First-principles data

Sr3Lu2O6 (I4/mmm) by r2SCAN meta-GGA -> mean ε_∞ 3.68
ordered InAs0.75P0.25 (Pmm2) by r²SCAN+rVV10 and r²SCAN -> mean ε_∞ 12.07
CsZnPO4 (Pna21) by r2SCAN meta-GGA -> mean ε_∞ 2.59
Ta3LaSr3O12 (R3m) by r2SCAN meta-GGA -> mean ε_∞ 4.55